We ran DFT-HSE06 on CdGdCsTe3 in No. 63 and found that its computed band gap is 2.24 eV. When Pd3Ag in Pm-3m is calculated with DFT-r2SCAN, the bulk modulus is 158 GPa.